First-principles data

Calculations on InRhF₆ (C2/m, #12) with r2SCAN+rVV10 yield a specific heat at constant volume at 298 K of 0.492 J/(g K).
With r2SCAN+U, we obtain for InCr(BO₃)₂ (R-3, #148) a specific heat at constant volume at 298 K of 0.535 J/(g K).
Calculations on CaIn₂F₈ (C2/m, #12) with DFT (r2SCAN) yield a specific heat at constant volume at 298 K of 0.557 J/(g K).
With DFT (r2SCAN), we obtain for Cs2Li2SiO4 (P-1) a specific heat at constant volume at 298 K of 0.453 J/(g K).
Calculations on Ba₇Ti₂Nb₄O₂₁ (R-3m, #166) with DFT (r2SCAN) yield a specific heat at constant volume at 298 K of 0.387 J/(g K).
Calculations on Ba₂HfOS₃ (Immm, #71) with DFT (r2SCAN) yield a specific heat at constant volume at 298 K of 0.284 J/(g K).
With r2SCAN+rVV10, we obtain for CH₅ClNO₃PZn (P2₁/c, #14) a specific heat at constant volume at 298 K of 0.753 J/(g K).
With DFT (r2SCAN), we obtain for CuSiAsS (R3m) a specific heat at constant volume at 298 K of 0.441 J/(g K).
With DFT (r2SCAN), we obtain for ordered CuIn₀.₅Al₀.₅Se₂ (I-4, #82) a specific heat at constant volume at 298 K of 0.320 J/(g K).
Calculations on LiSr₂NH₂ (Pnma, #62) with DFT (r2SCAN) yield a specific heat at constant volume at 298 K of 0.548 J/(g K).
With r2SCAN+rVV10, we obtain for CsTmSiS4 (P212121) a specific heat at constant volume at 298 K of 0.336 J/(g K).
With DFT (r2SCAN), we obtain for SrTi(PO₄)₂ (C2/c, #15) a specific heat at constant volume at 298 K of 0.606 J/(g K).